* Sc6Pt5Ge (P2/m): r2SCAN elastic constant (C46) 0.9 GPa
* Sr2Pt6SiSb (C2/m): r2SCAN elastic constant (C46) -12.8 GPa
* Ca2Rh2In3Sn (Cm): r2SCAN elastic constant (C46) 0.3 GPa
* BaHfSb2 (R-3m): r2SCAN+rVV10 elastic constant (C11) 91.5 GPa, elastic constant (C12) 27.3 GPa, elastic constant (C13) 43.1 GPa, elastic constant (C33) 96.0 GPa, elastic constant (C44) 46.9 GPa, elastic constant (C14) 21.9 GPa